Simulation summary

tetragonal BaO₂(110) with a trigonal La₂O₂Se(0001) overlayer / r²SCAN+rVV10 with HSE06 band edges / VBM of La₂O₂Se relative to BaO₂: 0.948 eV / CBM of La₂O₂Se relative to BaO₂: 0.352 eV
monoclinic Na₄H₄TeSSe₂ in Cm / r²SCAN / static εr: 9
orthorhombic HgCd₄Se₂Te₃ in Imm2 / Stillinger-Weber (force field) / wavenumber of the lowest-lying optical phonon at the Brillouin zone centre (negative if imaginary): 39.00 cm^-1
orthorhombic CoCa₃N₃ in Cmcm / HSE / calculated minimum direct band gap: 1.29 eV